First-principles data

[r2SCAN meta-GGA] PuRhAsH (space group P4/nmm): band centre from the Fermi level (filled shells, As 4s) = -12.06 eV, electrons per atom (filled shells, As 4p) = 3.3, band centre from the Fermi level (filled shells, As 4p) = -4.27 eV, electrons per atom (filled shells, H 1s) = 1.0, band centre from the Fermi level (filled shells, H 1s) = -4.73 eV
[HSE06+BSE] palmierite-type Nb₂Ba₃O₈ (space group R3̄m, No. 166), +1% biaxial strain in the (0001) plane, other dimensions held: binding energy of the lowest direct exciton = 1.212 eV, energy of the lowest bright exciton = 5.032 eV, refractive index at 589 nm with excitons = 1.985
[r2SCAN meta-GGA] tetragonal Sn₃Pd₄YBa₂ (space group P4̄m2, No. 115): volume = 25.2 Å³/atom
[r2SCAN meta-GGA] Fe3SnSi (space group R-3m): density = 7.13 g/cm³, energy above competing phases = 121 meV/atom, cohesive energy = 4.44 eV/atom, states at Fermi level = 0.42 per eV per atom